Computed values

Within r2SCAN, CoSn₄ (I4₁/acd, no. 142) is found to have a magnetization M of 0.00 μB/atom.

Within r2SCAN, Ti₅WOsB₆ (C2/m, no. 12) is found to have a magnetization M of 0.00 μB/atom.

Within r2SCAN, Ti13Ir8Al9 (R3m) is found to have a magnetization M of 0.03 μB/atom.

Within r²SCAN+rVV10, Rb₃Ba₂US₆ (C2/m, no. 12) is found to have a magnetization M of 0.08 μB/atom.

Within r2SCAN, CaAg6 (I4/mmm) is found to have a magnetization M of 0.00 μB/atom.

Th₃Os₂Ga₂ (Immm, no. 71) was studied in r2SCAN, where its magnetization M equals 0.00 μB/atom.

Within r2SCAN, NiPd₆Au₂ (C2/m, no. 12) is found to have a magnetization M of 0.29 μB/atom.

Within r2SCAN, Ag₂NiRhF₈ (P2/m, no. 10) is found to have a magnetization M of 0.08 μB/atom.

Within HSE06, Mg2AlGeAs3Te (P21) is found to have a magnetization M of 0.00 μB/atom.

Ta₄B₃ (I4₁/amd, no. 141) was studied in r2SCAN, where its magnetization M equals 0.00 μB/atom.

Ru₂Co₃Ag (P4/mmm, no. 123) was studied in r²SCAN+SOC, where its magnetization M equals 1.06 μB/atom.

Within r2SCAN, Ta4V13W2CrB16 (I4/m) is found to have a magnetization M of 0.00 μB/atom.